* rhombohedral MgSnTe2 [R-3m, No. 166]: r2SCAN+rVV10 interband ε2 at 0.5 eV 0.00, interband ε2 at 0.75 eV 0.00, interband ε2 at 1 eV 0.04, interband ε2 at 1.25 eV 0.29, interband ε2 at 1.5 eV 1.3, interband ε2 at 2 eV 12
* trigonal NiRh2Pd2 [P-3m1, No. 164]: HSE06 theoretical electronic band gap 0.00 eV
* chalcopyrite CdGeP2, uniaxial ε_[001] = -1.5%, ε⊥ = 0: LDA theoretical Eg^dir 0.681 eV; vs lab value: unstrained CdGeP2 (I-42d): band gap = 1.8 eV
* Ca2ScTaO6 [I4/m]: r²SCAN ΔEf -3.46 eV atom⁻¹
* monoclinic La2Pb2SO3Cl2 [Pm, No. 6]: HSE06 (remark: doubtful: the cell and its end members may not have kept one structure) excess enthalpy over a mechanical mixture of P21/m LaPbO2Cl and P21/m LaPbS2Cl 95.72 meV/atom
* orthorhombic ScPtGe [Pnma, No. 62]: r²SCAN electron–phonon mass-enhancement parameter λ 0.46, partial λ of the lowest three phonon branches relative to λ_tot 20 %, superconducting critical temperature Tc 0.59 K, anisotropic superconducting transition temperature 0.65 K, Tc^McMillan 0.69 K, Allen–Dynes Tc 0.70 K
* SrPdPt2Ga4 [R-3m]: r²SCAN interband ε2 at 3 eV 6.2, interband ε2 at 5 eV 6.3
* monoclinic K2Li2PuSe4 [C2/m, No. 12]: r2SCAN+rVV10 largest sphere-integrated spin magnetic moment 4.22 μB
* orthorhombic Ca2Pd2In [Immm, No. 71]: PBEsol room-temperature resistivity 12.8 micro-ohm cm
* cubic inverse perovskite Ba3SnN, germanium replacing tin (GeSn), 1 in every 8 substituted: r2SCAN+D3(BJ) DOS near EF (about ±0.4 eV) 1.167 states/eV per atom
* hexagonal Ra2ThAu6 [P6/mmm, No. 191]: r2SCAN with the coupling to phonons electronic heat capacity coefficient γel (r2SCAN functional) 25.75 mJ/(mol K²)
* tetragonal BaIr4Sn6 [I-42m, No. 121]: r²SCAN average Bader volume per Ba atom 23.8 Å^3, average Bader volume per Ir atom 22.9 Å^3, average Bader volume per Sn atom 21.6 Å^3
* C11H17NO9Zn [P1]: r2SCAN+rVV10 volume 9.1 Å³/atom
* monoclinic Y2SnCl8 [C2/m, No. 12]: r2SCAN+rVV10 volume 25.6 Å³/atom
* tetragonal Ba5Mg4Ag4 [I4/m, No. 87]: r²SCAN Drude plasma energy ħΩ_p 2.72 eV, √⟨v_F²⟩ 3.51 ×10⁵ m/s, ρ·λ 25.5 ×10⁻¹⁶ Ω m², minimum plasma energy ħω_p 2.27 eV, maximum plasma frequency 3.46 eV, product of resistivity and electron mean free path along the most favourable axis 17.6 ×10⁻¹⁶ Ω m²
* trigonal NaCaBiF6 [P3, No. 143]: HSE06 theoretical electronic band gap 6.51 eV
* 6R-PbI2 [R-3m, No. 166]: r2SCAN+rVV10 hydrostatic pressure coefficient of the energy gap -147 meV/GPa, theoretical V(dE_g/dV) 2.05 eV, theoretical dE_g^dir/d ln V 2.05 eV, hydrostatic bulk modulus 14.0 GPa; vs lab value: PbI2 (CdI2 type, P-3m1): bulk modulus = 15.44 GPa (298 K, adiabatic, Hill average of single-crystal elastic constants, Brillouin scattering); PbI2 (phase not stated): pressure slope of the gap = -165 meV/GPa (80 K, shift of n = 1 exciton peak)
* monoclinic KB5O7(OH)2·H2O [P21/c, No. 14]: r2SCAN+rVV10 K 3p electron count per atom (filled states) 6.0, VBM-referenced center of mass of the occupied K 3p partial DOS -10.18 eV, H 1s electron count per atom (filled states) 0.4, VBM-referenced center of mass of the occupied H 1s partial DOS -5.93 eV, B 2p electron count per atom (filled states) 1.1, VBM-referenced center of mass of the occupied B 2p partial DOS -4.65 eV
* BiIn3S4 [Cc], F on S's site, site 4a at 0.37 0.22 0.07: r2SCAN+rVV10 with HSE06 band edges (0/+) charge transition level above the VBM 1.19 eV, donor ionization energy (0/+) 0.01 eV
* monoclinic Cs2PaPuS4 [P2/m, No. 10]: r2SCAN+rVV10 theoretical energy gap including spin-orbit interaction 0.00 eV
* triclinic AlGaNP [P1, No. 1]: rVV10 volume 15.9 Å³/atom
* YB2 (10-11)/AlF3 (01-12) interface: r2SCAN+rVV10 (remark: this method failed a lab check: work of separation) work per unit area to separate the interface into two free surfaces 0.880 J/m^2
* SrAu2ZnGa2 [P-3m1]: r²SCAN N(EF) with SOC 0.31 per eV per atom
* tetragonal Li2GaAlO4 [I-4, No. 82]: WC ΔEf -2.47 eV atom⁻¹
* tetragonal AlB2N3 [I-4m2, No. 119]: r²SCAN lowest zone-center optical phonon frequency (negative if imaginary) 347.3 cm-1, directionally averaged lattice thermal conductivity κL at 300 K 180.5 W/m-K, lattice thermal conductivity perpendicular to the c axis at 300 K 208.8 W/m-K, isotopically pure lattice thermal conductivity κ_pure at 300 K, averaged over x, y and z 194.1 W/m-K
* monolayer PtS2 on Bi(01-12): r2SCAN+rVV10 with HSE06 band edges (remark: this method failed a lab check: a barrier's change between two contacts, against spectra) ΦBn 0.616 eV, ΦBp 2.03 eV
* monoclinic Ni3SnSe4 [C2, No. 5]: r²SCAN average Bader volume per Ni atom 14.3 Å^3, average Bader volume per Sn atom 22.4 Å^3, average Bader volume per Se atom 26.3 Å^3
* In0.1875Al0.0625Ga0.75N/Al0.375Ga0.625N on GaN(0001): HSE06+SOC (remark: this method failed a lab check: barrier for holes) VBO (In0.1875Al0.0625Ga0.75N − Al0.375Ga0.625N) 0.389 eV
* monoclinic CsAuPuTe3 [P21/m, No. 11]: r2SCAN+rVV10 shortest Au–Te bond length 2.73 Å, shortest Pu–Te bond length 3.04 Å, shortest Cs–Te bond length 3.80 Å
* Cu2MgSiSe2S2 [C2]: AMSET without the carriers' screening of phonons (r2SCAN's bands fitted to HSE06's, with spin-orbit coupling) ratio of POP to total scattering rate for holes in the pristine crystal at T = 600 K 96 %, AMSET p-type PF_best/PF_worst at 600 K and the optimal doping for the best axis 2.2, maximum p-type power factor along the best axis at 600 K from AMSET 23.4 μW/(cm K²), AMSET-predicted p-type electrical conductivity at a carrier density of 10¹⁹ cm⁻³ and T = 600 K 11 S/cm, AMSET carrier mobility at a p-type doping level of 10¹⁹ cm⁻³ and T = 600 K 7 cm² V⁻¹ s⁻¹
* hexagonal RbTaW2Se6 [P63/mcm, No. 193]: r2SCAN+rVV10 magnetic moment per atom 0.00 μB per atom
* tetragonal LaRhPdSnAs [P4/nmm, No. 129]: r²SCAN PDOS(EF) of arsenic 4s orbitals per eV per atom of As 0.055, PDOS(EF) of arsenic 4p orbitals per eV per atom of As 0.19